Calculated properties

1. Y2Co3Ge (space group P63/mmc): DFT (r2SCAN) real permittivity ε′ at 633 nm -0.83, imaginary part of the dielectric function at 633 nm 24
2. lanthanum zinc germanide (LaZnGe) (space group P-6m2, #187): DFT (r2SCAN) real permittivity ε′ at 633 nm 2.6, imaginary part of the dielectric function at 633 nm 11
3. Ti-Zn-In compound Ti6ZnIn (space group P4/mmm, #123): DFT (r2SCAN) real permittivity ε′ at 633 nm -3.3, imaginary part of the dielectric function at 633 nm 22
4. A-site-ordered perovskite PrCu3Ru4O12: r2SCAN+U real permittivity ε′ at 633 nm 5.2, imaginary part of the dielectric function at 633 nm 2.6
5. ordered Hf0.8Zr0.2Rh (space group P4/mmm, #123): DFT (r2SCAN) real permittivity ε′ at 633 nm -4.8, imaginary part of the dielectric function at 633 nm 9.8
6. hafnium zirconium silicide (Hf2ZrSi) (space group Cmcm, #63): DFT (r2SCAN) real permittivity ε′ at 633 nm -1.6, imaginary part of the dielectric function at 633 nm 23
7. Mg-Ni-In compound MgNi6In5 (space group Immm, #71): DFT (r2SCAN) imaginary part of the dielectric function at 633 nm 9.1
8. Au5GeSb4 (space group I4/mmm, #139): DFT (r2SCAN) real permittivity ε′ at 633 nm -26, imaginary part of the dielectric function at 633 nm 21
9. Ca-Ag-Al compound Ca2AgAl7 (space group P4mm, #99): DFT (r2SCAN) real permittivity ε′ at 633 nm 2.9, imaginary part of the dielectric function at 633 nm 35
10. Sc-Pd-Sn compound ScPdSn (space group P-62c, #190): DFT (r2SCAN) real permittivity ε′ at 633 nm 7.3, imaginary part of the dielectric function at 633 nm 24
11. Zr3ON (space group R-3, #148): DFT (r2SCAN) real permittivity ε′ at 633 nm 0.47, imaginary part of the dielectric function at 633 nm 16
12. Ti-Pd-Hg compound TiPd6Hg (space group P4/mmm, #123): DFT (r2SCAN) real permittivity ε′ at 633 nm 3.6, imaginary part of the dielectric function at 633 nm 42
13. Ba-Pd-Au-In compound BaPdAuIn (space group R3m, #160): DFT (r2SCAN) real permittivity ε′ at 633 nm -6.4, imaginary part of the dielectric function at 633 nm 7.1
14. Sr2CaPd2 (space group Immm): DFT (r2SCAN) real permittivity ε′ at 633 nm -5.5, imaginary part of the dielectric function at 633 nm 8.7
15. Y6Sb3AsS2 (space group C2/m, #12): r2SCAN+rVV10 real permittivity ε′ at 633 nm 7.2, imaginary part of the dielectric function at 633 nm 7.5
16. strontium rhodium iridium nitride (Sr2RhIrN2) (space group Pmmm, #47): DFT (r2SCAN) real permittivity ε′ at 633 nm -2.1, imaginary part of the dielectric function at 633 nm 4.2
17. Pd-Ag-Zn compound Pd5AgZn6 (space group Cmmm, #65): DFT (r2SCAN) real permittivity ε′ at 633 nm -8.7, imaginary part of the dielectric function at 633 nm 8.1
18. scandium nickel silicide (Sc6NiSi2) (space group P-62m, #189): DFT (r2SCAN) real permittivity ε′ at 633 nm 3.3, imaginary part of the dielectric function at 633 nm 11
19. Au-Zn compound Au8Zn (space group I4/mmm, #139): DFT (r2SCAN) real permittivity ε′ at 633 nm -14, imaginary part of the dielectric function at 633 nm 3.5
20. Ba-Ag-In compound BaAg2In10 (space group Fmmm, #69): DFT (r2SCAN) real permittivity ε′ at 633 nm -27, imaginary part of the dielectric function at 633 nm 26
21. Sc-Cu compound ScCu12 (space group I4/mmm, #139): DFT (r2SCAN) real permittivity ε′ at 633 nm -8.1, imaginary part of the dielectric function at 633 nm 13
22. Mg-Ir-Cu-In compound Mg3IrCu2In3 (space group P-62m, #189): DFT (r2SCAN) real permittivity ε′ at 633 nm -15, imaginary part of the dielectric function at 633 nm 24
23. lanthanum nickel palladium antimonide (La2Ni3PdSb4) (space group P-4m2, #115): DFT (r2SCAN) real permittivity ε′ at 633 nm 0.88, imaginary part of the dielectric function at 633 nm 17
24. lanthanum osmium boride (LaOs4B4) (space group P4_2/n, #86): DFT (r2SCAN) real permittivity ε′ at 633 nm 17, imaginary part of the dielectric function at 633 nm 17
25. HfTiAsP (space group P-3m1): DFT (r2SCAN) real permittivity ε′ at 633 nm 2.2, imaginary part of the dielectric function at 633 nm 20
26. Fe6AlSi (space group P4/mmm): DFT (r2SCAN) imaginary part of the dielectric function at 633 nm 19
27. Mg-In-Sn compound Mg12In3Sn (space group P4/mmm, #123): DFT (r2SCAN) real permittivity ε′ at 633 nm -26, imaginary part of the dielectric function at 633 nm 22
28. Ca-Au compound Ca4Au (space group Pm-3m, #221): DFT (r2SCAN) real permittivity ε′ at 633 nm -9.1, imaginary part of the dielectric function at 633 nm 7.3
29. AuGeSb (space group C2): r2SCAN+rVV10 real permittivity ε′ at 633 nm 20, imaginary part of the dielectric function at 633 nm 39
30. Y-Mg-Rh-Pd compound YMgRhPd (space group F-43m, #216): DFT (r2SCAN) real permittivity ε′ at 633 nm -8.8, imaginary part of the dielectric function at 633 nm 12
31. ScZr3Pd12 (space group P4/mmm): DFT (r2SCAN) real permittivity ε′ at 633 nm 34, imaginary part of the dielectric function at 633 nm 40
32. PtZn8 (space group I4/mmm): DFT (r2SCAN) real permittivity ε′ at 633 nm -25, imaginary part of the dielectric function at 633 nm 22